[r2SCAN meta-GGA] Zr3Ni20B6 [Fm-3m]: Cv(50 K) = 93 J/(mol K), Cv(100 K) = 310 J/(mol K), Cv(200 K) = 534 J/(mol K), Cv(298 K) = 621 J/(mol K), Cv(600 K) = 696 J/(mol K), Cv(1000 K) = 713 J/(mol K)
[r2SCAN+rVV10] Na4HgP2 [R-3m]: Cv(50 K) = 58.8 J/(mol K), Cv(100 K) = 115.5 J/(mol K), Cv(200 K) = 154.0 J/(mol K), Cv(298 K) = 164.5 J/(mol K), Cv(600 K) = 172.2 J/(mol K), Cv(1000 K) = 173.6 J/(mol K)
[r2SCAN+U] Rb2Ni2TeO6 [C2/m]: Cv(50 K) = 42 J/(mol K), Cv(100 K) = 99 J/(mol K), Cv(200 K) = 178 J/(mol K), Cv(298 K) = 219 J/(mol K), Cv(600 K) = 257 J/(mol K), Cv(1000 K) = 268 J/(mol K)
[r2SCAN meta-GGA] scandium rhodium oxide (Sc3RhO6) [R-3]: Cv(50 K) = 14 J/(mol K), Cv(100 K) = 58 J/(mol K), Cv(200 K) = 142 J/(mol K), Cv(298 K) = 187 J/(mol K), Cv(600 K) = 231 J/(mol K), Cv(1000 K) = 242 J/(mol K)
[r2SCAN+rVV10] MgZnSe2 [P-4m2]: Cv(50 K) = 30.8 J/(mol K), Cv(100 K) = 60.8 J/(mol K), Cv(200 K) = 85.6 J/(mol K), Cv(298 K) = 92.8 J/(mol K), Cv(600 K) = 98.0 J/(mol K), Cv(1000 K) = 99.2 J/(mol K)
[r2SCAN meta-GGA] CaBiRuO6 [P-31c]: Cv(50 K) = 27.9 J/(mol K), Cv(100 K) = 71.1 J/(mol K), Cv(200 K) = 138.6 J/(mol K), Cv(298 K) = 174.6 J/(mol K), Cv(600 K) = 209.7 J/(mol K), Cv(1000 K) = 218.7 J/(mol K)
[r2SCAN meta-GGA] calcium gallium iridium oxide (Ca2GaIrO6) [P21/c]: Cv(50 K) = 23 J/(mol K), Cv(100 K) = 79 J/(mol K), Cv(200 K) = 159 J/(mol K), Cv(298 K) = 197 J/(mol K), Cv(600 K) = 234 J/(mol K), Cv(1000 K) = 243 J/(mol K)
[r2SCAN meta-GGA] stannite-type copper cadmium tin selenide (Cu2CdSnSe4): Cv(50 K) = 81.6 J/(mol K), Cv(100 K) = 144.8 J/(mol K), Cv(200 K) = 182.4 J/(mol K), Cv(298 K) = 191.2 J/(mol K), Cv(600 K) = 197.6 J/(mol K), Cv(1000 K) = 199.2 J/(mol K)
[r2SCAN meta-GGA] Ac [Fm-3m]: Cv(50 K) = 21.5 J/(mol K), Cv(100 K) = 24.0 J/(mol K), Cv(200 K) = 24.7 J/(mol K), Cv(298 K) = 24.8 J/(mol K), Cv(600 K) = 24.9 J/(mol K), Cv(1000 K) = 24.9 J/(mol K)
[r2SCAN meta-GGA] Pd5InP [P4/mmm]: Cv(50 K) = 55.3 J/(mol K), Cv(100 K) = 116.2 J/(mol K), Cv(200 K) = 154.7 J/(mol K), Cv(298 K) = 165.2 J/(mol K), Cv(600 K) = 172.2 J/(mol K), Cv(1000 K) = 173.6 J/(mol K)
[r2SCAN+U] Ag2FeInO4 [P-3m1]: Cv(50 K) = 42.4 J/(mol K), Cv(100 K) = 81.6 J/(mol K), Cv(200 K) = 136.8 J/(mol K), Cv(298 K) = 164.0 J/(mol K), Cv(600 K) = 188.8 J/(mol K), Cv(1000 K) = 196.0 J/(mol K)
[r2SCAN+rVV10] CsPSeS2 [Immm]: Cv(50 K) = 48.5 J/(mol K), Cv(100 K) = 77.0 J/(mol K), Cv(200 K) = 100.5 J/(mol K), Cv(298 K) = 111.0 J/(mol K), Cv(600 K) = 120.5 J/(mol K), Cv(1000 K) = 123.0 J/(mol K)
[r2SCAN meta-GGA] Ca2Zr7O16 [R-3]: Cv(50 K) = 52 J/(mol K), Cv(100 K) = 185 J/(mol K), Cv(200 K) = 380 J/(mol K), Cv(298 K) = 480 J/(mol K), Cv(600 K) = 580 J/(mol K), Cv(1000 K) = 608 J/(mol K)
[r2SCAN meta-GGA] Cu3SbSe4 [P-43m]: Cv(50 K) = 78.4 J/(mol K), Cv(100 K) = 144.0 J/(mol K), Cv(200 K) = 182.4 J/(mol K), Cv(298 K) = 191.2 J/(mol K), Cv(600 K) = 197.6 J/(mol K), Cv(1000 K) = 199.2 J/(mol K) [expt.: Cu3SbSe4 (I-42m): heat capacity = 201 J/(mol K) (298 K)]
[r2SCAN meta-GGA] As2O5 [P212121]: Cv(50 K) = 12.6 J/(mol K), Cv(100 K) = 39.9 J/(mol K), Cv(200 K) = 88.2 J/(mol K), Cv(298 K) = 118.3 J/(mol K), Cv(600 K) = 155.4 J/(mol K), Cv(1000 K) = 166.6 J/(mol K) [expt.: heat capacity = 116.52 J/(mol K) (298 K)]
[r2SCAN+U] PtCrSbO6 [P42nm]: Cv(50 K) = 14.4 J/(mol K), Cv(100 K) = 54.9 J/(mol K), Cv(200 K) = 118.8 J/(mol K), Cv(298 K) = 157.5 J/(mol K), Cv(600 K) = 202.5 J/(mol K), Cv(1000 K) = 216.0 J/(mol K)